Computed values

crystal	space group	functional	remark	energy of mixing from PbBPO5 and SrBPO5 in the P3221 structure [meV/atom]
Pb$_2$SrB$_3$P$_3$O$_{15}$	#5	TM	doubtful: it includes the strain energy of another functional's geometry	0.074